Ga/AlSb(110) Schottky contact by r2SCAN with HSE06 band edges (remark: this method failed a lab check: a barrier's change between two contacts on one III–V crystal; this method failed a lab check: a barrier's change between two nitrides or other such compounds on Si or Ge) → electron barrier 1.09 eV, hole barrier 0.484 eV
Re2P on InAlP2(001) by r2SCAN with HSE06 band edges (remark: this method failed its lab check) → electron barrier 1.08 eV, hole barrier 1.15 eV
IrSi/Si(001) Schottky contact, with segregated Pd by r2SCAN with HSE06 band edges (remark: this method failed its lab check) → electron barrier 0.66 eV, hole barrier 0.46 eV
R-3m MoB2(01-12) on P42/nmc HfO2(101) by r2SCAN+rVV10 with HSE06 band edges (remark: this method failed a lab check: a barrier's change between two metals on one substrate) → electron barrier 2.47 eV, hole barrier 3.84 eV